We ran hybrid DFT (HSE06) on spinel zinc gallate and found that its strong-absorption onset (α = 10 μm⁻¹) is 4.790 eV, its optical reflectance for 589 nm light is 10.16 %, its real part of the complex refractive index at 589 nm is 1.936, its extinction coefficient κ (λ = 589 nm) is 0.000, its real part of the complex refractive index at 193 nm is 2.151 and its extinction coefficient κ (λ = 193 nm) is 0.308. Experiment gives it a refractive index of 1.948 (spinel, single crystal, at 600 nm, ellipsometry).